DFT results

Compound, Space group, Theory, Result
rhombohedral Ta₂PtC, #166, r2SCAN, plasma frequency 5.39 eV; rms Fermi velocity 4.99 ×10⁵ m/s; resistivity times mean free path 9.58 ×10⁻¹⁶ Ω m²; lowest plasma frequency 3.16 eV; highest plasma frequency 6.21 eV; resistivity times mean free path along best axis 7.31 ×10⁻¹⁶ Ω m²
orthorhombic NiRh₆Ga₅, #71, r2SCAN, plasma frequency 2.68 eV; rms Fermi velocity 4.05 ×10⁵ m/s; resistivity times mean free path 31.3 ×10⁻¹⁶ Ω m²; lowest plasma frequency 2.14 eV; highest plasma frequency 3.44 eV; resistivity times mean free path along best axis 20.1 ×10⁻¹⁶ Ω m²
rhombohedral HfNb₂Cr₈Al, #160, r2SCAN, plasma frequency 3.52 eV; rms Fermi velocity 3.39 ×10⁵ m/s; resistivity times mean free path 14.3 ×10⁻¹⁶ Ω m²; lowest plasma frequency 3.23 eV; highest plasma frequency 3.66 eV; resistivity times mean free path along best axis 13.3 ×10⁻¹⁶ Ω m²
orthorhombic Y₃SbAs₂, #71, r2SCAN+rVV10, plasma frequency 2.04 eV; rms Fermi velocity 6.63 ×10⁵ m/s; resistivity times mean free path 79.0 ×10⁻¹⁶ Ω m²; lowest plasma frequency 1.95 eV; highest plasma frequency 2.11 eV; resistivity times mean free path along best axis 73.4 ×10⁻¹⁶ Ω m²
monoclinic Rb₂UPuS₄, #10, r2SCAN+rVV10, plasma frequency 0.60 eV; rms Fermi velocity 1.06 ×10⁵ m/s; lowest plasma frequency 0.06 eV; highest plasma frequency 0.92 eV
tetragonal Zr₃Pt₁₂Al, #123, r2SCAN, plasma frequency 2.47 eV; rms Fermi velocity 3.64 ×10⁵ m/s; resistivity times mean free path 33.5 ×10⁻¹⁶ Ω m²; lowest plasma frequency 2.20 eV; highest plasma frequency 2.60 eV; resistivity times mean free path along best axis 30.8 ×10⁻¹⁶ Ω m²
monoclinic FeTi₆S₁₂, #12, r2SCAN, plasma frequency 1.46 eV; rms Fermi velocity 2.45 ×10⁵ m/s; resistivity times mean free path 59.7 ×10⁻¹⁶ Ω m²; lowest plasma frequency 1.03 eV; highest plasma frequency 1.73 eV; resistivity times mean free path along best axis 43.3 ×10⁻¹⁶ Ω m²
orthorhombic VMoIrPt, #47, r2SCAN, plasma frequency 6.10 eV; rms Fermi velocity 6.31 ×10⁵ m/s; resistivity times mean free path 8.80 ×10⁻¹⁶ Ω m²; lowest plasma frequency 6.09 eV; highest plasma frequency 6.11 eV; resistivity times mean free path along best axis 8.54 ×10⁻¹⁶ Ω m²